Computed values

Calculations on AgCu5O3 (P-3m1) (temperature: 600, bands: hse06, carriers: holes, doping: 19) with r²SCAN's bands fitted to HSE06's (with spin-orbit coupling) yield a band gap of the bands used, in HSE06 with spin-orbit coupling of 1.69 eV.

With r²SCAN's bands fitted to HSE06's (with spin-orbit coupling), we obtain for stannite Cu<sub>2</sub>ZnSiTe<sub>4</sub> (temperature: 600, bands: hse06, carriers: holes, doping: 19) a band gap of the bands used, in HSE06 with spin-orbit coupling of 0.84 eV.

With r²SCAN's bands fitted to HSE06's (with spin-orbit coupling), we obtain for GeSiTe<sub>3</sub> (#147) (temperature: 600, bands: hse06, carriers: electrons, doping: 19) a band gap of the bands used, in HSE06 with spin-orbit coupling of 1.28 eV.

Calculations on Ag<sub>2</sub>In<sub>2</sub>TeS<sub>3</sub> (#5) with r²SCAN's bands fitted to HSE06's (with spin-orbit coupling) yield a band gap of the bands used, in HSE06 with spin-orbit coupling of 1.27 eV.